DFT (r2SCAN) run on tetragonal Sr3Ga2O6(001) slab [I4/mmm] finished: surface ionisation energy I at the semilocal level = 4.26 eV, surface semilocal EA = 2.48 eV
r2SCAN+rVV10 run on CdAlSbSe [Pca21], (010) surface finished: surface ionisation energy I at the semilocal level = 5.16 eV, surface semilocal EA = 3.70 eV